Simulation summary

Calculations on Al<sub>4</sub>AsSe<sub>3</sub> (I4/mmm, no. 139) with hybrid DFT (HSE06) yield a unit cell volume (Z = 2) of 308.4 Å³ and a volume per atom of 19.27 Å³. Calculations on Al<sub>5</sub>Mo (R-3c, no. 167) with DFT (PBEsol) yield a unit cell volume (hexagonal axes, Z = 6) of 547.0 Å³. Calculations on Cl<sub>4</sub>CuRb<sub>2</sub> (Cmce, no. 64) with RPBE yield a unit cell volume of 956.8 Å³ and a number of formula units Z of 4. Calculations on C<sub>6</sub>Si<sub>5</sub>Sn (P3m1, no. 156) with PET-OMAD-S (machine-learned potential) yield a unit cell volume of 134.7 Å³ and a number of formula units Z of 1.